Simulation summary

| crystal | space group | functional | result |
|---|---|---|---|
| RbNaZn2Bi2 | P-3m1, #164 | PET-OMat-S (machine-learned potential) | unit cell volume 196.3 Å³; number of formula units Z 1; volume per atom 32.72 Å³ |
| Cs3Pb2F11 | I4/mmm | r²SCAN | unit cell volume (32 atoms) 721.3 Å³ |